Computed values

r²SCAN predicts that Mg2RhIn3 (Pmma) has a cell volume V of 252.5 Å³ and a number of formula units Z of 2. AM05 gives ordered TlAgSe0.5Te0.5 (P-6m2, no. 187) a volume of the unit cell (6 atoms) of 161.9 Å³. SCAN gives HfPtPd2 (P4/mmm, no. 123) a volume of the unit cell (4 atoms) of 61.85 Å³. CHGNet 0.3.0 (machine-learned potential) gives Ga2AlSb3 (Imm2, no. 44) a unit cell volume of 357.7 Å³, a number of formula units Z of 2 and a volume per atom of 29.81 Å³. r²SCAN predicts that Mn16Rh15AgSi16 (Cm, no. 8) has a unit-cell volume of 1343 Å³, a number of formula units Z of 2 and a volume per atom of 13.99 Å³. HSE predicts that Sc5Ni3 (P4/mmm) has a cell volume V (Z = 1) of 146.6 Å³. r²SCAN predicts that Al (Fm-3m) has a cell volume V of 63.71 Å³, a number of atoms in the cell of 4 and a volume per atom of 15.93 Å³. r²SCAN predicts that tetragonal Ruddlesden-Popper Sr3Hf2O7 has a volume of the unit cell of 352.8 Å³, a number of atoms in the cell of 24 and a volume per atom of 14.70 Å³. r2SCAN+rVV10 gives Pd2AuBi (P4/mmm, no. 123) a unit-cell volume (Z = 1) of 72.44 Å³. GGA-PBE predicts that AgSrN (P4_2/mmc, no. 131) has a cell volume V of 121.0 Å³, a number of atoms in the cell of 6 and a volume per atom of 20.16 Å³. r²SCAN gives DyCdIn (P-62m, no. 189) a cell volume V of 221.9 Å³ and a number of formula units Z of 3. GGA-PBEsol predicts that Ti2VMo2 (R-3m, no. 166) has a volume of the unit cell (hexagonal axes) of 224.6 Å³, a number of formula units Z of 3 and a volume per atom of 14.97 Å³. PET-OMat-S (machine-learned potential) predicts that NbW2Mo4 (I4mm, no. 107) has a cell volume V of 227.1 Å³, a number of formula units Z of 2 and a volume per atom of 16.22 Å³. GGA-PBE predicts that aluminum monoxycarbide (R3m, no. 160) has a cell volume V (hexagonal axes) of 138.9 Å³ and a number of formula units Z of 3. BKS (force field) predicts that moganite (SiO2) (C2/c) (remark: doubtful) has a unit-cell volume of 436.2 Å³ and a number of atoms in the cell of 36. r²SCAN predicts that Hf4VN4 (I4/m, no. 87) has a cell volume (Z = 2) of 221.0 Å³. HSE predicts that HfMo3Zr2C2N4 (Amm2, no. 38) has a unit-cell volume (24 atoms) of 265.9 Å³ and a volume per atom of 11.08 Å³. rVV10 gives C18H12CuS12 (P-1) a unit-cell volume of 542.3 Å³ and a number of formula units Z of 1. r2SCAN+rVV10 predicts that C12H19O4P (P2_1, no. 4) has a volume of the unit cell of 643.7 Å³, a number of formula units Z of 2 and a volume per atom of 8.940 Å³. r²SCAN predicts that Sc3AlIn2N6 (P31m, no. 157) has a unit-cell volume of 166.8 Å³ and a number of atoms in the cell of 12. r²SCAN predicts that Rh7CuGe8 (Cm, no. 8) has a cell volume (32 atoms) of 483.8 Å³. r²SCAN predicts that NpRh2Ge2 (I4/mmm, no. 139) has a volume of the unit cell of 179.1 Å³ and a number of formula units Z of 2. GGA-PBE predicts that Sr2HfTiO6 (Amm2) (remark: doubtful) has a volume of the conventional unit cell of 270.9 Å³ and a number of formula units Z of 2. r²SCAN gives ordered Cs0.5Li0.5F (C2/c, no. 15) a unit-cell volume (32 atoms) of 570.2 Å³.